Calculated properties

CrRhF6 (No. 163)
functional: PBEsol
volume of the unit cell: 179.5 Å³
number of formula units Z: 2

Cu4B4TeSe7 (P1)
functional: HSE06
volume of the unit cell: 281.4 Å³
number of formula units Z: 1

SmNdFe4Co13 (No. 160)
functional: PBE
volume of the unit cell (hexagonal axes): 747.3 Å³
number of atoms in the cell: 57
volume per atom: 13.11 Å³

hafnon (hafnium silicate)
functional: LDA
volume of the unit cell: 251.6 Å³
number of atoms in the cell: 24

Ba4Ag3In (No. 25)
functional: r2SCAN
volume of the unit cell (8 atoms): 301.0 Å³

ordered Hg0.5Zn0.5S0.5Se0.5 (No. 8)
functional: PET-MAD-S 1.6+D3(BJ) (machine-learned potential)
volume of the unit cell (16 atoms): 382.0 Å³

YScGaN3 (No. 107)
functional: LDA
volume of the unit cell (Z = 2): 140.9 Å³

Te4As3PS2 (No. 8)
functional: MACE-MPA-0+D3(BJ) (machine-learned potential)
volume of the unit cell (20 atoms): 535.1 Å³

ordered Mg0.6Zn0.1Cd0.3 (No. 8)
functional: PET-MAD-S 1.6 (machine-learned potential)
volume of the unit cell: 431.3 Å³
number of atoms in the cell: 20

SrTiO2 (No. 123)
functional: r2SCAN+U
volume of the unit cell: 123.4 Å³
number of formula units Z: 2

K2TeCl4 (No. 139)
functional: r2SCAN
volume of the unit cell: 437.5 Å³
number of atoms in the cell: 14

CuAsS2 (No. 148)
functional: r2SCAN+rVV10
volume of the unit cell (hexagonal axes): 1450 Å³
number of formula units Z: 18
volume per atom: 20.14 Å³

La4Ge3 (I-43d)
functional: r2SCAN+rVV10
volume of the unit cell (28 atoms): 815.9 Å³

stannite-type copper cadmium tin selenide
functional: PBE
volume of the unit cell (16 atoms): 413.6 Å³

In3Sn (No. 8)
functional: PBEsol
volume of the unit cell (8 atoms): 230.1 Å³
volume per atom: 28.77 Å³

KInTe2 (No. 140)
functional: r2SCAN
volume of the unit cell: 563.8 Å³
number of formula units Z: 4
volume per atom: 35.24 Å³

TiSn7O16 (No. 148)
functional: r2SCANh
volume of the unit cell (hexagonal axes, Z = 3): 773.3 Å³

MgHgSe2 (No. 31)
functional: r2SCAN
volume of the unit cell: 222.0 Å³
number of formula units Z: 2

HfZrMg10 (No. 12)
functional: PBEsol
volume of the unit cell: 522.5 Å³
number of formula units Z: 2

H2TaNbO6 (No. 15)
functional: PBE
volume of the unit cell: 520.3 Å³
number of formula units Z: 4
volume per atom: 13.01 Å³

GaAl2P3 (No. 9)
functional: HSE06
volume of the unit cell (Z = 4): 490.0 Å³
volume per atom: 20.42 Å³

ordered PbS0.5Se0.25Te0.25 (No. 166)
functional: r2SCAN+rVV10
volume of the unit cell (hexagonal axes): 689.3 Å³
number of atoms in the cell: 24

BiRuO4 (No. 15)
functional: r2SCAN
volume of the unit cell: 297.6 Å³
number of formula units Z: 4

BrCl (Cmcm)
functional: vdW-DF2
volume of the unit cell: 253.9 Å³
number of formula units Z: 4